ScInAl2N4 (#156), -2% [0001] uniaxial strain; DFT (r2SCAN); calculated smallest direct gap: 2.255 eV
Pd4Ag3Ga (I4/mmm); DFT (PBEsol); compression modulus: 160 GPa
CaB2Se4 (I4/m); rVV10; calculated energy gap: 1.98 eV
LaMg4Cu (P-62m); Meep, on r2SCAN; polarization extinction ratio (PER) of the wire grid at 193 nm: 1.8 dB; transmittance of the wire-grid polariser at a wavelength of 193 nm: 24 %
AsNO (Cc); DFT (PBEsol); volume per atom: 15.0 Å³ per atom
ZrAlGa2 (P4/mmm); BEEF-vdW; ΔHf: -0.43 eV per atom
Na3NpO4(OH)2 (#43), p-type carriers; r2SCAN+SOC (remark: The undoped crystal's own electrons and holes change the coefficient by 10 μV/K or more up to 10¹⁸ per cm³ at 900 K, and the second set's often at heavier doping and lower temperature too. Those values hang on the gap, and on giving electrons and holes the same relaxation time. r2SCAN usually makes a gap too narrow. HSE06 gives these bands a gap of 3.14 eV; The holes are so heavy that they may hop rather than move in bands, which the calculation assumes); thermopower at 600 K for a doping level of 1e+18 cm⁻³: 759 uV/K; thermopower at 600 K for a doping level of 1e+19 cm⁻³: 560 uV/K; thermopower at 600 K for a doping level of 1e+20 cm⁻³: 362 uV/K; thermopower at 600 K for a doping level of 1e+21 cm⁻³: 164 uV/K
Ba3Sn4Ge2 (#12); DFT (r2SCAN) (remark: metallic, and in good metals electrons carry most of the heat); Pugh's ratio B/G: 1.65; longitudinal speed of sound: 3.56 km s⁻¹; S-wave velocity VS: 2.06 km s⁻¹; average acoustic velocity: 2.28 km s⁻¹; θ_Debye: 211 K; minimum phonon thermal conductivity: 0.41 W/(m K)
Al2PAs (#115), neutral V_P, 32-atom simulation cell, with respect to the elemental phases; DFT (r2SCAN) (remark: doubtful: the cell's symmetry or starting geometry may have kept it from a lower structure); ΔEf: 4.87 eV
NiCu2Al (#123); DFT (PBEsol); DOS near EF (about ±0.4 eV): 0.421 states/eV per atom
Sc3Ni4Ge2Si2 (Immm); DFT (r2SCAN); electric field gradient Vzz at Ni: -3.19 ×10²¹ V/m²; quadrupole asymmetry parameter for nickel: 0.59; Ni NQCC (absolute value): 12.5 MHz; highest nuclear quadrupole resonance frequency of nickel: 6.59 MHz; electric field gradient Vzz at Ge: -5.93 ×10²¹ V/m²; quadrupole asymmetry parameter for germanium: 0.69
elpasolite Cs2NaYBr6; r2SCAN+rVV10; electron DOS mass mde: 4.2 m₀; effective density of states in the conduction band at 300 K: 2.2e+20 per cm³; spacing of the two lowest CBs: 0.00 eV; hole effective mass: 1.8 m₀; mdh*: 6.9 m₀; Nv at 300 K: 4.6e+20 per cm³
pyrochlore Mn2In2O7; r2SCAN+U shifted to the HSE06 gap; photon energy at which the direct absorption coefficient reaches 10 μm⁻¹: 3.30 eV; linear absorption coefficient (direct transitions, 589 nm): 0.00 per μm; ideal solar cell efficiency for a 0.5 μm thick absorber with direct absorption only: 2.2 %
LaPt2PdSi2 (#164); OFR2 (remark: doubtful: it includes the strain energy of another functional's geometry); ΔHf: -0.98 eV per atom
Cu2CdSiTe2S2 (#42), In_Cd; hybrid DFT (HSE06); (+/0) donor level above the valence band: 0.71 eV; (+/0) donor level below the conduction band: 0.46 eV; (0/-) acceptor level above the valence band: 0.79 eV; (0/-) acceptor level below the conduction band: 0.38 eV
Au2In3Ga (P-4m2); DFT (r2SCAN); R(450 nm): 79 %; R(550 nm): 72 %; R(633 nm): 67 %; R(650 nm): 66 %
YTaO4 (#4); DFT (PBEsol); conduction-band effective mass: 1.38 m₀
C2H8BiGeNS4 (#4); r2SCAN+rVV10 shifted to the HSE06 gap; long-wavelength index of refraction: 2.32; electronic dielectric constant: 5.40; real part of the complex refractive index at 589 nm: 2.48; long-wavelength Δn: 0.087; birefringence value (Δn) at λ = 589 nm: 0.138; Abbe no.: 10
Sc2In2S (#166), -0.5% [11-20] uniaxial strain; DFT (PBEsol); DOS near EF (about ±0.2 eV): 0.641 states/eV per atom; total energy per atom referenced to zero strain: 0.151 meV per atom; tension-positive uniaxial stress: -0.390 GPa
GaAlSe2, Bi_Se (next to 3 Ga) in a sheet, x_Bi = 25%; N12 (remark: doubtful); electron work function: 4.70 eV
Bi2FeF8 (C2/m); r2SCAN+U (remark: without LO-TO splitting); highest Γ-point phonon frequency: 521 cm^-1
K6AuCl5 (C2/m); hybrid DFT (HSE06); calculated Eg (direct): 4.81 eV; calculated band gap with SOC: 4.67 eV; calculated smallest direct gap including spin–orbit coupling (SOC): 4.69 eV
amorphous Al0.9Sr0.1O0.88N0.38 on GaN; r2SCAN with hybrid band edges (remark: a learned potential made the glass); hole injection barrier: -0.023 eV
W2O7 (#82); HSE06, on the structure from r2SCAN, of the electrons alone, at long wavelengths; refractive index (RI): 2.051; double refraction: 0.005